Simulation summary

r2SCAN run on chalcopyrite silver aluminum selenide (I4̄2d) finished: specific heat at 300 K = 0.317 J/(g K)